First-principles data

Q: What does HSE give for the (10-2) surface of Sm2OS2 (space group P21/c) (ending in S over Sm, from the bulk band edges) (remark: 4f levels left out)?
A: The surface electron affinity χ is 2.69 eV.